Computed values

When BaCa2Zn2Sn2 (#166) is calculated with r²SCAN, the imaginary part of the interband dielectric function at 0.5 eV is 1.8, the imaginary part of the interband dielectric function at 0.75 eV is 5.9, the imaginary part of the interband dielectric function at 1 eV is 12, the imaginary part of the interband dielectric function at 1.25 eV is 19, the imaginary part of the interband dielectric function at 1.5 eV is 17 and the imaginary part of the interband dielectric function at 2 eV is 25.

We ran r²SCAN on Sc4AuZnGa2 (#166) and found that its imaginary part of the interband dielectric function at 3 eV is 14 and its imaginary part of the interband dielectric function at 5 eV is 7.7.

We ran r²SCAN on MgZn17In (R3m) and found that its imaginary part of the interband dielectric function at 0.5 eV is 261, its imaginary part of the interband dielectric function at 0.75 eV is 130, its imaginary part of the interband dielectric function at 1 eV is 74, its imaginary part of the interband dielectric function at 1.25 eV is 47, its imaginary part of the interband dielectric function at 1.5 eV is 36 and its imaginary part of the interband dielectric function at 2 eV is 26.

We ran r²SCAN on PtAuGa2 (#12) and found that its imaginary part of the interband dielectric function at 0.5 eV is 31, its imaginary part of the interband dielectric function at 0.75 eV is 19, its imaginary part of the interband dielectric function at 1 eV is 13, its imaginary part of the interband dielectric function at 1.25 eV is 14, its imaginary part of the interband dielectric function at 1.5 eV is 14 and its imaginary part of the interband dielectric function at 2 eV is 13.

We ran r²SCAN on HgIn8 (#139) and found that its imaginary part of the interband dielectric function at 0.5 eV is 51, its imaginary part of the interband dielectric function at 0.75 eV is 36, its imaginary part of the interband dielectric function at 1 eV is 28, its imaginary part of the interband dielectric function at 1.25 eV is 26, its imaginary part of the interband dielectric function at 1.5 eV is 30 and its imaginary part of the interband dielectric function at 2 eV is 14.

We ran r²SCAN on Y2Rh2Au (P4/mbm) and found that its imaginary part of the interband dielectric function at 0.5 eV is 29, its imaginary part of the interband dielectric function at 0.75 eV is 23, its imaginary part of the interband dielectric function at 1 eV is 26, its imaginary part of the interband dielectric function at 1.25 eV is 28, its imaginary part of the interband dielectric function at 1.5 eV is 27 and its imaginary part of the interband dielectric function at 2 eV is 26.

When Y3AgIn2 (#164) is calculated with r²SCAN, the imaginary part of the interband dielectric function at 0.5 eV is 46, the imaginary part of the interband dielectric function at 0.75 eV is 20, the imaginary part of the interband dielectric function at 1 eV is 20, the imaginary part of the interband dielectric function at 1.25 eV is 26, the imaginary part of the interband dielectric function at 1.5 eV is 26 and the imaginary part of the interband dielectric function at 2 eV is 20.

When LaCoC (#14) is calculated with r²SCAN, the imaginary part of the interband dielectric function at 0.5 eV is 33, the imaginary part of the interband dielectric function at 0.75 eV is 26, the imaginary part of the interband dielectric function at 1 eV is 26, the imaginary part of the interband dielectric function at 1.25 eV is 24, the imaginary part of the interband dielectric function at 1.5 eV is 28 and the imaginary part of the interband dielectric function at 2 eV is 24.

We ran r²SCAN on Pt8Zn2Sb (#12) and found that its imaginary part of the interband dielectric function at 0.5 eV is 86, its imaginary part of the interband dielectric function at 0.75 eV is 56, its imaginary part of the interband dielectric function at 1 eV is 50, its imaginary part of the interband dielectric function at 1.25 eV is 38, its imaginary part of the interband dielectric function at 1.5 eV is 32 and its imaginary part of the interband dielectric function at 2 eV is 24.

We ran r²SCAN on LaRuPO (#129) and found that its imaginary part of the interband dielectric function at 3 eV is 7.3 and its imaginary part of the interband dielectric function at 5 eV is 5.2.

When thiospinel CuHf2S4 is calculated with r²SCAN, the imaginary part of the interband dielectric function at 0.5 eV is 6.3, the imaginary part of the interband dielectric function at 0.75 eV is 1.9, the imaginary part of the interband dielectric function at 1 eV is 1.7, the imaginary part of the interband dielectric function at 1.25 eV is 2.1, the imaginary part of the interband dielectric function at 1.5 eV is 0.44 and the imaginary part of the interband dielectric function at 2 eV is 5.1.

We ran r²SCAN on Sr2AgAu2 (Immm) and found that its imaginary part of the interband dielectric function at 3 eV is 4.9 and its imaginary part of the interband dielectric function at 5 eV is 4.2.

When BaHg3Sb (#107) is calculated with r²SCAN+rVV10, the imaginary part of the interband dielectric function at 0.5 eV is 5.7, the imaginary part of the interband dielectric function at 0.75 eV is 12, the imaginary part of the interband dielectric function at 1 eV is 39, the imaginary part of the interband dielectric function at 1.25 eV is 26, the imaginary part of the interband dielectric function at 1.5 eV is 19 and the imaginary part of the interband dielectric function at 2 eV is 22.

When La3Cu9Ga2 (#71) is calculated with r²SCAN, the imaginary part of the interband dielectric function at 3 eV is 9.9 and the imaginary part of the interband dielectric function at 5 eV is 6.3.

We ran r²SCAN+rVV10 on Sn4TeSe3 (#6) and found that its imaginary part of the interband dielectric function at 0.5 eV is 12, its imaginary part of the interband dielectric function at 0.75 eV is 13, its imaginary part of the interband dielectric function at 1 eV is 20, its imaginary part of the interband dielectric function at 1.25 eV is 26, its imaginary part of the interband dielectric function at 1.5 eV is 32 and its imaginary part of the interband dielectric function at 2 eV is 48.

We ran r²SCAN on LaCrAs2 (#166) and found that its imaginary part of the interband dielectric function at 3 eV is 12 and its imaginary part of the interband dielectric function at 5 eV is 9.9.

We ran r²SCAN on CaPdSi2 (#63) and found that its imaginary part of the interband dielectric function at 0.5 eV is 34, its imaginary part of the interband dielectric function at 0.75 eV is 24, its imaginary part of the interband dielectric function at 1 eV is 24, its imaginary part of the interband dielectric function at 1.25 eV is 16, its imaginary part of the interband dielectric function at 1.5 eV is 11 and its imaginary part of the interband dielectric function at 2 eV is 8.3.

We ran r²SCAN on ScMgPd2Ga2 (#164) and found that its imaginary part of the interband dielectric function at 3 eV is 9.3 and its imaginary part of the interband dielectric function at 5 eV is 5.6.

We ran r²SCAN on Mg2Ag2Al (#15) and found that its imaginary part of the interband dielectric function at 3 eV is 10 and its imaginary part of the interband dielectric function at 5 eV is 2.1.

We ran r²SCAN on ScCoPdGa (#216) and found that its imaginary part of the interband dielectric function at 0.5 eV is 16, its imaginary part of the interband dielectric function at 0.75 eV is 12, its imaginary part of the interband dielectric function at 1 eV is 38, its imaginary part of the interband dielectric function at 1.25 eV is 38, its imaginary part of the interband dielectric function at 1.5 eV is 26 and its imaginary part of the interband dielectric function at 2 eV is 14.

We ran r²SCAN on Ba3Ag4Au2 (#12) and found that its imaginary part of the interband dielectric function at 3 eV is 4.7 and its imaginary part of the interband dielectric function at 5 eV is 4.2.

We ran r²SCAN on AuZnGa (#216) and found that its imaginary part of the interband dielectric function at 3 eV is 14 and its imaginary part of the interband dielectric function at 5 eV is 3.4.

When SrAgAu2Zn (#119) is calculated with r²SCAN, the imaginary part of the interband dielectric function at 0.5 eV is 35, the imaginary part of the interband dielectric function at 0.75 eV is 48, the imaginary part of the interband dielectric function at 1 eV is 37, the imaginary part of the interband dielectric function at 1.25 eV is 26, the imaginary part of the interband dielectric function at 1.5 eV is 21 and the imaginary part of the interband dielectric function at 2 eV is 8.0.

When Mg3Zn3Ga8 (#71) is calculated with r²SCAN, the imaginary part of the interband dielectric function at 0.5 eV is 125, the imaginary part of the interband dielectric function at 0.75 eV is 80, the imaginary part of the interband dielectric function at 1 eV is 64, the imaginary part of the interband dielectric function at 1.25 eV is 52, the imaginary part of the interband dielectric function at 1.5 eV is 49 and the imaginary part of the interband dielectric function at 2 eV is 38.

We ran r²SCAN on Sc3Ni4Sn2 (#164) and found that its imaginary part of the interband dielectric function at 3 eV is 15 and its imaginary part of the interband dielectric function at 5 eV is 10.

We ran r²SCAN on ErNiGe (#62) and found that its imaginary part of the interband dielectric function at 3 eV is 12 and its imaginary part of the interband dielectric function at 5 eV is 9.2.

We ran r²SCAN on Nb2RuPd (#123) and found that its imaginary part of the interband dielectric function at 0.5 eV is 87, its imaginary part of the interband dielectric function at 0.75 eV is 36, its imaginary part of the interband dielectric function at 1 eV is 26, its imaginary part of the interband dielectric function at 1.25 eV is 26, its imaginary part of the interband dielectric function at 1.5 eV is 27 and its imaginary part of the interband dielectric function at 2 eV is 34.

We ran r²SCAN on Cu2PdGe (#69) and found that its imaginary part of the interband dielectric function at 3 eV is 9.7 and its imaginary part of the interband dielectric function at 5 eV is 7.7.

When Hf6O (R-3) is calculated with r²SCAN, the imaginary part of the interband dielectric function at 0.5 eV is 48, the imaginary part of the interband dielectric function at 0.75 eV is 51, the imaginary part of the interband dielectric function at 1 eV is 33, the imaginary part of the interband dielectric function at 1.25 eV is 29, the imaginary part of the interband dielectric function at 1.5 eV is 25 and the imaginary part of the interband dielectric function at 2 eV is 24.

When UMoC2 (#62) is calculated with r²SCAN, the imaginary part of the interband dielectric function at 3 eV is 16 and the imaginary part of the interband dielectric function at 5 eV is 12.

When Ir2ZnGe (#123) is calculated with r²SCAN, the imaginary part of the interband dielectric function at 0.5 eV is 29, the imaginary part of the interband dielectric function at 0.75 eV is 26, the imaginary part of the interband dielectric function at 1 eV is 24, the imaginary part of the interband dielectric function at 1.25 eV is 22, the imaginary part of the interband dielectric function at 1.5 eV is 21 and the imaginary part of the interband dielectric function at 2 eV is 19.

When PaIr3 (#221) is calculated with r²SCAN, the imaginary part of the interband dielectric function at 0.5 eV is 6.1, the imaginary part of the interband dielectric function at 0.75 eV is 19, the imaginary part of the interband dielectric function at 1 eV is 43, the imaginary part of the interband dielectric function at 1.25 eV is 41, the imaginary part of the interband dielectric function at 1.5 eV is 26 and the imaginary part of the interband dielectric function at 2 eV is 21.